{"formula": "Ba5Bi2O2", "sg": "No. 123", "xc": "r2SCAN+rVV10", "unit cell volume [Å³]": 304.8, "number of atoms in the cell": 9}
{"formula": "BiMg2TaO6", "sg": "No. 146", "xc": "DFT (r2SCAN)", "unit cell volume (hexagonal axes, 30 atoms) [Å³]": 355.8}
{"formula": "Nb12SnGe3", "sg": "No. 202", "xc": "DFT (r2SCAN)", "unit cell volume [Å³]": 1117, "number of formula units Z": 4}
{"formula": "MgInZrN3", "sg": "No. 51", "xc": "DFT (r2SCAN)", "unit cell volume (Z = 12) [Å³]": 851.8}
{"formula": "Na2PdGeO4", "sg": "No. 164", "xc": "DFT (PBEsol)", "unit cell volume (Z = 1) [Å³]": 110.4}
{"formula": "W3Te2S4", "sg": "No. 15", "xc": "r2SCAN+rVV10", "unit cell volume [Å³]": 755.3, "number of formula units Z": 4}
{"formula": "CdZn4S2Se3", "sg": "No. 160", "xc": "PET-OMat-S (machine-learned potential)", "unit cell volume (hexagonal axes) [Å³]": 702.1, "number of atoms in the cell": 30}
{"formula": "CaMg8Ir4", "sg": "I4/mmm", "xc": "DFT (r2SCAN)", "unit cell volume [Å³]": 475.5, "number of atoms in the cell": 26}
{"formula": "CsMg2F5", "sg": "No. 109", "xc": "DFT (PBE)", "unit cell volume (Z = 4) [Å³]": 574.4, "volume per atom [Å³]": 17.95}
{"formula": "LiLaTiO4", "sg": "P4/nmm", "xc": "DFT (PBE)", "unit cell volume (Z = 2) [Å³]": 175.2, "volume per atom [Å³]": 12.51}
{"formula": "GeSi4C", "sg": "No. 44", "xc": "DFT (LDA)", "unit cell volume (Z = 2) [Å³]": 199.7, "volume per atom [Å³]": 16.65}
{"formula": "Ta2WNb3", "sg": "No. 38", "xc": "DFT (r2SCAN)", "unit cell volume (12 atoms) [Å³]": 211.3}
{"formula": "MgTiRhPt", "sg": "No. 111", "xc": "DFT (PBEsol)", "unit cell volume [Å³]": 238.6, "number of atoms in the cell": 16}
{"formula": "GaSnI2Cl", "sg": "Cmcm", "xc": "r2SCAN+rVV10", "unit cell volume [Å³]": 679.2, "number of atoms in the cell": 20}
{"formula": "In2Ga4PAs5", "sg": "No. 25", "xc": "AM05", "unit cell volume [Å³]": 288.5, "number of formula units Z": 1}
{"formula": "AuAgIn2", "sg": "No. 6", "xc": "SevenNet-0 (machine-learned potential)", "unit cell volume (4 atoms) [Å³]": 89.31}